DFT results

Cs$_2$RbAuF$_6$ [Fm$\bar{3}$m, no. 225] / LDA (remark: doubtful: a missing or small moment may come from starting with too little spin, or none) / DOS near E$_F$ (about ±0.2 eV) 0.993 states/eV per atom
HfBi [P6$_3$/mmc, no. 194] / r²SCAN / DOS near E$_F$ (about ±0.2 eV) 0.520 states/eV per atom